We ran HSE06 on copper indium oxide (CuInO2) (space group #122) and found that its calculated band gap with spin-orbit coupling is 0.06 eV and its calculated least direct gap with spin-orbit coupling is 0.10 eV. We ran rVV10 on C7H12Cl6N6O6 (space group C2) (at 2 GPa) and found that its calculated smallest direct gap is 3.678 eV. We ran PET-OMat-S (machine-learned potential) on NbMoCu2Al4 (space group #115) and found that its lowest optical phonon at the zone centre (negative if imaginary) is 102.6 cm⁻¹. When P at the Si position (PSi) in Ca2ZrTiSi2O10 (space group #2) (at the allowed chemical potentials that minimize its formation energy) is calculated with r2SCAN with HSE06 band edges (remark: further charges may be stable), the formation energy with Fermi level at valence band top (charge +1) is -3.38 eV and the formation energy with Fermi level at valence band top (charge 0) is 0.47 eV. When Se0.78In0.14Sn0.08 glass is calculated with r2SCAN with HSE06's shift (remark: a learned potential made the glass), the refractive index at 1550 nm is 2.921. When CeTbSe3 (space group #70) is calculated with r²SCAN, the density is 5.58 g/cm³ and the energy above competing phases is 15 meV/atom. When SrPd(SeO3)2 (space group #15) is calculated with HSE06, the electronic permittivity is 3.44, the refractive index is 1.85, the birefringence is 0.300, the reflectance below the gap is 0.089 and the electronic polarisability is 17.0 Å³ per formula unit. We ran r²SCAN on CaPd9Sn2 (space group #123) and found that its elastic constant (C11) is 173 GPa, its elastic constant (C12) is 123 GPa, its elastic constant (C13) is 125 GPa, its elastic constant (C33) is 174 GPa, its elastic constant (C44) is 67.8 GPa and its elastic constant (C66) is 62.2 GPa. We ran r2SCAN with HSE06 band edges on In at the Ta position (InTa) in B-tantalum pentoxide (at the allowed chemical potentials that minimize its formation energy) (remark: further charges may be stable) and found that its formation energy with Fermi level at valence band top (charge 0) is 4.43 eV, its formation energy with Fermi level at valence band top (charge -1) is 5.02 eV and its formation energy with Fermi level at valence band top (charge -2) is 6.28 eV. When RbCuHfTeS2 (space group #63) is calculated with r2SCAN+rVV10, the energy above hull is 45 meV/atom, the cohesive energy is 4.64 eV/atom, the density is 5.55 g/cm³ and the formation energy with spin-orbit coupling is -1.248 eV/atom. When TlCoTaS3 (space group #11) is calculated with r²SCAN, the states at Fermi level with spin-orbit coupling is 0.21 per eV per atom. When NdAsO4 (space group I41/a) is calculated with r²SCAN, the electron Frohlich coupling is 2.08, the electron polaron binding is 123 meV, the electron polaron mass is 0.72 m_e, the hole Frohlich coupling is 6.30 and the mean longitudinal polar phonon is 58 meV.